DFT results

## Lu2ScBiO6 (R3)
HSE06 results
calculated energy band gap: 4.16 eV